monoclinic Nb<sub>4</sub>MoWC<sub>2</sub>N<sub>4</sub> (Cm, monoclinic) was studied in r²SCAN, where its average bond length from W to its 6 closest atoms equals 2.190 angstrom and its average bond length from Mo to its 6 closest atoms equals 2.197 angstrom.